r²SCAN predicts that La2Ni3IrAs4 (lanthanum nickel iridium arsenide) (No. 115) has a La 5d partial density of states at the Fermi level per eV per La atom of 0.29, a La 4f partial density of states at the Fermi level per eV per La atom of 0.072, a Ni 3d partial density of states at the Fermi level per eV per Ni atom of 0.40, an Ir 5d partial density of states at the Fermi level per eV per Ir atom of 0.47, an As 4s partial density of states at the Fermi level per eV per As atom of 0.021 and an As 4p partial density of states at the Fermi level per eV per As atom of 0.20.

r²SCAN+rVV10 with HSE06 band edges gives RbLaSe2(0001) covered by lanthanum hafnate (110) a valence band offset (La2Hf2O7 relative to RbLaSe2) of -2.66 eV and a conduction band offset (La2Hf2O7 relative to RbLaSe2) of 0.370 eV.